First-principles data

r2SCAN meta-GGA predicts that orthorhombic Pt₄La₃As₄ (Immm) has an average imaginary part of the interband relative permittivity (800–2500 nm) of 25. r2SCAN meta-GGA predicts that BaNi2Al3 (Cmcm) has an average imaginary part of the interband relative permittivity (800–2500 nm) of 38. r2SCAN meta-GGA predicts that tetragonal Al₄ZnRh₅ (P4/mmm) has an average imaginary part of the interband relative permittivity (800–2500 nm) of 23. r2SCAN meta-GGA gives tetragonal Ni₉Nb₂Mg (P4/mmm) an average imaginary part of the interband relative permittivity (800–2500 nm) of 43. r2SCAN meta-GGA predicts that hexagonal MgScGe (P6̄2m) has an average imaginary part of the interband relative permittivity (800–2500 nm) of 21. r2SCAN meta-GGA predicts that Y3RhIn2Al3 (P-62m) has an average imaginary part of the interband relative permittivity (800–2500 nm) of 26. r2SCAN+rVV10 predicts that tetragonal In₂AgTe₄ (I4̄) has an average imaginary part of the interband relative permittivity (800–2500 nm) of 5.4. r2SCAN meta-GGA predicts that orthorhombic BiAg₅Pd₆ (Cmmm) has an average imaginary part of the interband relative permittivity (800–2500 nm) of 39.